| Crystal | Symmetry | Method | Result |
|---|---|---|---|
| Al2Te5 | C2/m, no. 12 | r2SCAN+rVV10 | volume of the unit cell (Z = 2) 469.3 Å³ |
| Ag2SnSe2 | C2/c, no. 15 | r2SCAN+rVV10 | unit cell volume (20 atoms) 489.4 Å³ |
| Ti4Al2CN | P-3m1, no. 164 | r²SCAN | volume of the conventional unit cell (8 atoms) 107.6 Å³ |
| In2NSb | R3m | PET-MAD-S 1.6 (machine-learned potential) | unit cell volume (hexagonal axes, 12 atoms) 286.1 Å³; volume per atom 23.84 Å³ |
| Lu2VAsO8 | I-4m2, no. 119 | r²SCAN | conventional cell volume (Z = 2) 303.9 Å³; volume per atom 12.66 Å³ |
| LiSn4Se5 | I4/m, no. 87 | r²SCAN | volume of the unit cell (Z = 2) 509.2 Å³; volume per atom 25.46 Å³ |
| GeSiO4 | F-43m, no. 216 | r²SCAN | cell volume 448.8 Å³; number of formula units Z 4 |
| WZ InP | - | GGA-PBE | unit cell volume (4 atoms) 105.7 Å³ |
| Co | Fm-3m | MEAM (force field) | conventional cell volume 44.23 Å³; number of atoms in the cell 4; volume per atom 11.06 Å³ |
| Li6CuZn | P-6m2 | PET-OMAD-S (machine-learned potential) | unit cell volume (Z = 1) 124.5 Å³ |
| CuGeO2 | P4/nmm | vdW-DF-cx | volume of the conventional unit cell 103.3 Å³; number of atoms in the cell 8 |
| PdScAlTe5 | P2/m, no. 10 | r2SCAN+rVV10 | cell volume 482.2 Å³; number of formula units Z 2 |
| CaHfN2 | P4/nmm, no. 129 | GGA-PBEsol | unit cell volume (8 atoms) 123.5 Å³ |
| Al2Ga2P3As | Amm2, no. 38 | GFN1-xTB (tight binding) | unit cell volume 352.4 Å³; number of formula units Z 2; volume per atom 22.02 Å³ |
| Ag2GeTe2S | Cmc2_1, no. 36 | rev-vdW-DF2 | unit cell volume 693.2 Å³; number of atoms in the cell 24 |
| Sc7In3S12 | P-1, no. 2 | GGA-PBEsol | unit cell volume (22 atoms) 462.4 Å³ |
| Tl2GeS3 | Cmc2_1, no. 36 | r²SCAN | unit cell volume (24 atoms) 709.9 Å³ |
| Cd3ZnSe4 | R3m, no. 160 | HSEsol | unit cell volume (hexagonal axes, 24 atoms) 635.7 Å³; volume per atom 26.49 Å³ |
| Pb | Fm-3m, no. 225 | GGA-PBEsol | cell volume 120.8 Å³; number of atoms in the cell 4; volume per atom 30.20 Å³ |
| PtSn2 | I4/mcm | MACE-MPA-0 (machine-learned potential) | unit-cell volume (Z = 4) 258.8 Å³ |
| cubic Li3Sb | - | PET-OMAD-S (machine-learned potential) | cell volume 272.7 Å³; number of atoms in the cell 16 |
| Au2Ag8In | C2/m, no. 12 | r²SCAN | unit-cell volume 389.4 Å³; number of formula units Z 2 |
| Mg5ZnGaAl3O12 | Cm, no. 8 | MACE-MPA-0 (machine-learned potential) | cell volume V (44 atoms) 485.9 Å³; volume per atom 11.04 Å³ |
| LuMn6Sn4Ge2 | P6/mmm, no. 191 | r²SCAN | volume of the unit cell 228.8 Å³; number of atoms in the cell 13 |
| Ge2BiInS5 | P3m1, no. 156 | r2SCAN+rVV10+SOC | unit cell volume 403.2 Å³; number of formula units Z 2 |
| WCo3GeSi3 | R3, no. 146 | MACE-MPA-0 (machine-learned potential) | unit-cell volume (hexagonal axes, Z = 3) 293.0 Å³ |
| Ti24O47(O2) | Amm2, no. 38 | r²SCAN | unit cell volume 1511 Å³; number of formula units Z 2 |
| LuOsAl | Pnma, no. 62 | r²SCAN | conventional cell volume 218.8 Å³; number of formula units Z 4; volume per atom 18.23 Å³ |
| Ti3Mo3C4N2 | P4mm, no. 99 | HSE | unit-cell volume (12 atoms) 118.3 Å³; volume per atom 9.861 Å³ |
| Ni2O(PO4) | I4_1/amd, no. 141 | r2SCAN+U | volume of the unit cell (Z = 4) 334.1 Å³ |
| RbGeP | R3m, no. 160 | r2SCAN+D3(BJ) | volume of the conventional unit cell (hexagonal axes, Z = 3) 237.7 Å³ |
| Th2CN | I4_1/amd, no. 141 | r²SCAN | volume of the conventional unit cell (16 atoms) 294.4 Å³ |